Computed values

r2SCAN+U gives iron(III) oxide (#15) a unit cell volume of 423.2 Å³ and a number of atoms in the cell of 40. r2SCAN gives CsKAgSb (#11) a unit cell volume (8 atoms) of 304.3 Å³ and a volume per atom of 38.03 Å³. r2SCAN+rVV10 gives Co2IrO6 (#162) a unit cell volume (Z = 1) of 92.16 Å³. PBEsol gives calcium nitride hydride (#166) a unit cell volume (hexagonal axes, Z = 3) of 186.7 Å³. PBEsol gives BeMg3Te4 (#8) (remark: doubtful: two programs disagree under PBEsol) a unit cell volume of 483.4 Å³ and a number of formula units Z of 2. HSE06 gives keutschite (AgCu2AsS4) a unit cell volume (Z = 2) of 316.5 Å³. PET-OMat-S (machine-learned potential) gives Pb2ZrTiO6 (P4/mmm) a unit cell volume of 135.8 Å³ and a number of atoms in the cell of 10. PBEsol predicts that BaSrWMoO8 (#82) has a unit cell volume of 369.8 Å³, a number of formula units Z of 2 and a volume per atom of 15.41 Å³. SevenNet-l3i5 (machine-learned potential) gives zincblende Sn0.5Ge0.5 a unit cell volume of 231.4 Å³ and a number of atoms in the cell of 8. r2SCAN gives InBiSi2O7 (#5) a unit cell volume (22 atoms) of 281.0 Å³ and a volume per atom of 12.77 Å³. r2SCAN predicts that Sc2Se (P-3m1) has a unit cell volume (Z = 1) of 68.04 Å³. r2SCAN+D3(BJ)-ATM predicts that BaTiN2 (#122) has a unit cell volume (16 atoms) of 269.9 Å³. PET-OMat-S (machine-learned potential) gives Ga6Al2P4SbAs3 (#8) a unit cell volume of 734.5 Å³ and a number of formula units Z of 2. PBE gives rutile TiO2 (P42/mnm) a unit cell volume (Z = 2) of 64.18 Å³. MACE-MPA-0 (machine-learned potential) predicts that Sr3Cr2O5Br2 (I4/mmm) has a unit cell volume of 430.4 Å³ and a number of atoms in the cell of 24. PBEsol gives Sr2Cu2ZnO2Se2 (#139) a unit cell volume of 293.5 Å³, a number of formula units Z of 2 and a volume per atom of 16.31 Å³.